{"compound": "Bi₂SeSI₂", "space_group": "Pm, No. 6", "method": "r2SCAN shifted to the HSE06 gap + spin-orbit coupling", "static refractive index n(0)": 3.12, "electronic dielectric constant": 9.74, "index of refraction n for 589 nm light": 3.53, "birefringence in the long-wavelength limit": 0.379, "birefringence value (Δn) at λ = 589 nm": 0.333, "lowest photon energy with direct absorption coefficient α_dir ≥ 1 μm⁻¹ [eV]": 1.40}
{"compound": "NiFeCu₂Zr₈", "space_group": "P422, No. 89", "method": "EAM (force field)", "S-wave velocity of the polycrystalline material [km s⁻¹]": 2.094, "Debye temperature from elastic constants [K]": 268.4}
{"compound": "Ni3CuGe2", "space_group": "Imma", "method": "r2SCAN", "spectral width of the indefinite-permittivity range [eV]": 0.00, "⟨ε2^inter⟩ (800–2500 nm)": 26}
{"compound": "PdBa₄O₆", "space_group": "R3̄c, No. 167", "method": "r2SCAN shifted to the HSE06 gap", "static refractive index n(0)": 2.17, "electronic dielectric constant": 4.71, "index of refraction n for 589 nm light": 2.27, "birefringence in the long-wavelength limit": 0.021, "birefringence value (Δn) at λ = 589 nm": 0.025, "Abbe value": 14}
{"compound": "Gd₂CaK₇B₁₅O₃₀", "space_group": "R32, No. 155", "method": "r2SCAN", "onset of opposite-spin states below the top of the valence band [eV]": 0.11, "spin splitting between the conduction band edges [eV]": 0.00}
{"compound": "ScTiCuGa", "space_group": "F-43m", "method": "r2SCAN", "total magnetic moment per atom [μB per atom]": 0.00}
{"compound": "RuPS(100) surface", "space_group": "P2₁/c, No. 14", "system": "16.0 Å thick film", "method": "HISS+SOC", "surface electron affinity [eV]": 4.66}
{"compound": "cubic trisodium antimonide", "space_group": "Fm3̄m, No. 225", "system": "free holes", "method": "r2SCAN + spin-orbit coupling", "remark": "The undoped crystal's own electrons and holes change the coefficient by 10 μV/K or more up to 10¹⁸ per cm³ at 900 K, and the second set's often at heavier doping and lower temperature too. Those values hang on the gap, and on giving electrons and holes the same relaxation time. r2SCAN usually makes a gap too narrow. HSE06 gives these bands a gap of 0.96 eV", "maximum S²σ/τ at 300 K [×10¹⁰ W/(m K² s)]": 10, "maximum S²σ/τ at 600 K [×10¹⁰ W/(m K² s)]": 34, "maximum S²σ/τ at 900 K [×10¹⁰ W/(m K² s)]": 60}
{"compound": "HfCN₂Cl₂", "space_group": "Cmmm, No. 65", "method": "r2SCAN", "total magnetic moment per atom [μB per atom]": 0.00}
{"compound": "Si2ON2", "space_group": "Cmc21", "system": "F on O's site, in the growth that favours it most", "method": "r2SCAN with HSE06 band edges", "remark": "further charges may be stable", "midgap formation energy [eV]": 1.58}
{"compound": "film of cubic Ca (111) on L12 ThRh₃ (111)", "method": "r2SCAN+rVV10", "ideal work of separation (W_sep) [J/m^2]": 2.41, "minimum distance across the interface d_min [Å]": 2.64, "contact potential difference [eV]": -0.733}
{"compound": "GaMgSbSe", "space_group": "Pmm2, No. 25", "method": "r2SCAN+rVV10", "heat of formation [eV per atom]": -0.76}
{"compound": "zinc-blende CdS", "space_group": "F-43m", "system": "Co on Cd's site", "method": "r2SCAN with HSE06 band edges", "(1+/0) level relative to the valence band maximum [eV]": 0.24, "(1+/0) level's depth below the conduction band minimum [eV]": 1.86}
{"compound": "OsCoRaO₆", "space_group": "P312, No. 149", "method": "r2SCAN+U", "computed minimum direct band gap [eV]": 0.88, "bandgap calculated with spin–orbit coupling (SOC) [eV]": 0.65}
{"compound": "CoB4O7", "space_group": "Cmcm", "system": "(001) surface, ending in half a plane of O over half a plane of B, half a plane of O and CoB2O3", "method": "r2SCAN+U", "change in distance of the outermost O atoms from the slab midplane on relaxation [Å]": 0.16}
{"compound": "Pt₃TaLa₂Si₄", "space_group": "P4̄m2, No. 115", "method": "r2SCAN", "principal component of the electric field gradient at the lanthanum site [×10²¹ V/m²]": 2.73, "quadrupole asymmetry parameter for lanthanum": 0.82, "magnitude of the La quadrupole coupling constant [MHz]": 13.6, "highest-frequency La NQR line [MHz]": 2.70}